DFT results

rhombohedral Zr3Hf4ScN8 [R-3m, #166]
functional: r2SCAN meta-GGA
Zr NQCC (absolute value): 2.41 MHz
highest Zr NQR frequency: 0.643 MHz

tetragonal Pd14CrMg [P4/mmm, #123]
functional: r2SCAN meta-GGA
Cr NQCC (absolute value): 3.26 MHz
highest Cr NQR frequency: 1.63 MHz

tetragonal CuBa2F6 [I4/mmm, #139]
functional: r2SCAN meta-GGA
Cu NQCC (absolute value): 114 MHz
highest Cu NQR frequency: 57.0 MHz

rhombohedral CuPdMgSr [R3m, #160]
functional: r2SCAN meta-GGA
Mg NQCC (absolute value): 12.7 MHz
highest Mg NQR frequency: 3.81 MHz
EFG V_zz (Pd): 5.14 ×10²¹ V/m²
EFG asymmetry parameter η at the Pd site: 0.00
Pd NQCC (absolute value): 82.0 MHz
highest Pd NQR frequency: 24.6 MHz